- U3Fe2C5 (space group I4/mmm): r²SCAN unscreened Drude ħω_p 2.47 eV, lowest unscreened intraband plasma energy over electric-field directions 1.21 eV, lowest-energy plasmon 17.93 eV, solar-weighted absorptance of an optically thick sample 49 %, visible light transmittance of a 10 nm film 27 %, energy width ΔE of the hyperbolic window 0.00 eV
- TaPt₆Cu₅ (space group Cmmm): r²SCAN unscreened Drude ħω_p 4.87 eV, lowest unscreened intraband plasma energy over electric-field directions 4.59 eV, −ε1/ε2 at 633 nm 0.02, solar-weighted absorptance of an optically thick sample 37 %, visible light transmittance of a 10 nm film 17 %, energy width ΔE of the hyperbolic window 0.00 eV
- La4Au2In5 (space group P2/m): r²SCAN unscreened Drude ħω_p 3.40 eV, lowest unscreened intraband plasma energy over electric-field directions 2.56 eV, lowest-energy plasmon 11.33 eV, −ε1/ε2 at 633 nm 0.39, solar-weighted absorptance of an optically thick sample 39 %, visible light transmittance of a 10 nm film 30 %
- HfPdPtCu (space group I4̄m2): r²SCAN unscreened Drude ħω_p 4.79 eV, lowest unscreened intraband plasma energy over electric-field directions 4.17 eV, lowest-energy plasmon 10.92 eV, onset of interband transitions 0.34 eV, solar-weighted absorptance of an optically thick sample 47 %, visible light transmittance of a 10 nm film 21 %
- Hf2BiP (space group P63/mmc): r²SCAN unscreened Drude ħω_p 2.54 eV, lowest unscreened intraband plasma energy over electric-field directions 2.41 eV, lowest-energy plasmon 18.72 eV, solar-weighted absorptance of an optically thick sample 48 %, visible light transmittance of a 10 nm film 29 %, energy width ΔE of the hyperbolic window 0.00 eV
- Sr₂Ni₂Sn₂N (space group C2/m): r²SCAN unscreened Drude ħω_p 3.61 eV, lowest unscreened intraband plasma energy over electric-field directions 2.14 eV, lowest-energy plasmon 12.49 eV, −ε1/ε2 at 633 nm 0.04, solar-weighted absorptance of an optically thick sample 47 %, visible light transmittance of a 10 nm film 37 %
- Pd5AgP (space group P4/mmm): r²SCAN unscreened Drude ħω_p 4.99 eV, lowest unscreened intraband plasma energy over electric-field directions 4.83 eV, −ε1/ε2 at 633 nm 0.26, solar-weighted absorptance of an optically thick sample 38 %, visible light transmittance of a 10 nm film 27 %, energy width ΔE of the hyperbolic window 0.00 eV
- Hf3TiRu4 (space group Pmmm): r²SCAN unscreened Drude ħω_p 4.30 eV, lowest unscreened intraband plasma energy over electric-field directions 4.25 eV, lowest-energy plasmon 12.90 eV, solar-weighted absorptance of an optically thick sample 46 %, visible light transmittance of a 10 nm film 17 %, energy width ΔE of the hyperbolic window 0.00 eV
- Sc₂Ga₃Al₃ (space group Pmmm): r²SCAN unscreened Drude ħω_p 5.89 eV, lowest unscreened intraband plasma energy over electric-field directions 5.71 eV, lowest-energy plasmon 15.09 eV, solar-weighted absorptance of an optically thick sample 38 %, visible light transmittance of a 10 nm film 9 %, energy width ΔE of the hyperbolic window 0.00 eV
- BaIrZnGa2 (space group P4/mmm): r²SCAN unscreened Drude ħω_p 2.92 eV, lowest-energy plasmon 0.67 eV, onset of interband transitions 0.65 eV, width of the transparent region above the plasmon frequency 0.00 eV, solar-weighted absorptance of an optically thick sample 59 %, visible light transmittance of a 10 nm film 28 %
- K₃Hg₁₁ (space group Immm): r²SCAN unscreened Drude ħω_p 3.33 eV, lowest unscreened intraband plasma energy over electric-field directions 2.89 eV, lowest-energy plasmon 6.55 eV, solar-weighted absorptance of an optically thick sample 46 %, visible light transmittance of a 10 nm film 29 %, energy width ΔE of the hyperbolic window 0.00 eV
- Nowotny phase Nb₅Si₃N: r²SCAN unscreened Drude ħω_p 3.44 eV, lowest unscreened intraband plasma energy over electric-field directions 3.05 eV, lowest-energy plasmon 20.46 eV, −ε1/ε2 at 633 nm 0.07, solar-weighted absorptance of an optically thick sample 41 %, visible light transmittance of a 10 nm film 24 %
- LaMg4Ni2 (space group Cmmm): r²SCAN unscreened Drude ħω_p 4.68 eV, lowest unscreened intraband plasma energy over electric-field directions 4.27 eV, lowest-energy plasmon 11.61 eV, −ε1/ε2 at 633 nm 0.64, solar-weighted absorptance of an optically thick sample 29 %, visible light transmittance of a 10 nm film 24 %
- Sc₄PS₃ (space group Pm3̄m): r²SCAN unscreened Drude ħω_p 5.58 eV, lowest-energy plasmon 19.07 eV, −ε1/ε2 at 633 nm 0.62, solar-weighted absorptance of an optically thick sample 41 %, visible light transmittance of a 10 nm film 76 %, avg. Im ε_inter for λ from 800 to 2500 nm 3.0
- La₂Co₃ (space group P3̄m1): r2SCAN+rVV10 unscreened Drude ħω_p 3.12 eV, lowest unscreened intraband plasma energy over electric-field directions 1.69 eV, lowest-energy plasmon 8.74 eV, solar-weighted absorptance of an optically thick sample 44 %, visible light transmittance of a 10 nm film 21 %, energy width ΔE of the hyperbolic window 0.00 eV
- BaGeP (space group P2₁/m): r2SCAN+rVV10 unscreened Drude ħω_p 2.80 eV, lowest unscreened intraband plasma energy over electric-field directions 1.84 eV, lowest-energy plasmon 11.44 eV, solar-weighted absorptance of an optically thick sample 67 %, visible light transmittance of a 10 nm film 49 %, energy width ΔE of the hyperbolic window 0.26 eV